crystal & space group & theory & remark & result \\
\hline
RaBa3SrO(O2)4 & I4mm & r2SCAN & - & volume of the conventional unit cell 1438 Å³; number of formula units Z 6; volume per atom 17.12 Å³ \\
CaPdRhGe$_2$ & I$\bar{4}$m2, No. 119 & HSE06 & - & unit cell volume (10 atoms) 181.4 Å³ \\
potassium tetrafluoromanganate(III) & P$\bar{1}$, No. 2 & r2SCAN+U+rVV10 & - & cell volume (6 atoms) 83.28 Å³; volume per atom 13.88 Å³ \\
Au$_6$SnGe & Pmm2, No. 25 & PET-MAD-S 1.6 (machine-learned potential) & doubtful: it relaxed to a cell whose proportions differ from the given one's by over 8% & unit cell volume 146.9 Å³; number of atoms in the cell 8 \\